DFT results

DFT-r2SCAN gives trigonal MgAs2O6 (space group P-31m) an E_f of -1.8 eV atom⁻¹.

DFT-HSE06 predicts that a Ti_i center in cubic strontium titanium oxide (Sr6TiO8) (space group Fm-3m) has a transition level ε(4+/3+) measured from the VBM of 2.20 eV, a transition level ε(4+/3+) measured down from the CBM of 2.55 eV, a transition level ε(3+/2+) measured from the VBM of 3.66 eV and a transition level ε(3+/2+) measured down from the CBM of 1.08 eV.